DFT results

crystal  space group  case  theory  result
BiSiTe$_3$  R$\bar{3}$, #148  N incorporated on the Te sublattice, in the growth that favours it most  r2SCAN+rVV10 with HSE06 band edges  formation energy in the 0 charge state with the Fermi level at the valence band maximum 3.73 eV; formation energy in the -1 charge state with the Fermi level at the valence band maximum 3.75 eV
Ti$_3$VN$_4$  Cmmm, #65  -  DFT (r2SCAN)  volume scaling exponent of the magnetic moment 1.68; incompressibility K 282 GPa
Rb3La3NpSe8  R-3m  -  hybrid DFT (HSE06)  theoretical band-gap energy 2.53 eV
CeS$_2$I$_2$  C2/m, #12  -  r2SCAN+rVV10  average net Bader charge per Ce atom 1.85 e; average net Bader charge per S atom -0.42 e; average net Bader charge per I atom -0.51 e
TmBi$_2$O$_4$Cl  P4/mmm, #123  -  DFT (r2SCAN)  maximum polar LO phonon wavenumber 562 1/cm
Eu$_2$GeI$_6$  P$\bar{3}$1m, #162  -  hybrid DFT (HSE06)  theoretical electronic band gap of a single layer 3.29 eV
Rb$_2$AgPbBr$_5$  Cmc2$_1$, #36  -  r2SCAN+rVV10  volume 33.3 Å³ per atom
CaRu2CP  Cmcm  -  DFT (r2SCAN)  unscreened plasma frequency 3.39 eV; rms Fermi velocity ⟨v_F²⟩^(1/2) 3.98 ×10⁵ m/s; ρλ 18.3 ×10⁻¹⁶ Ω m²; smallest principal plasma frequency 3.23 eV; Drude plasma energy (maximum over directions) 3.69 eV; ρλ along the most favorable axis 15.9 ×10⁻¹⁶ Ω m²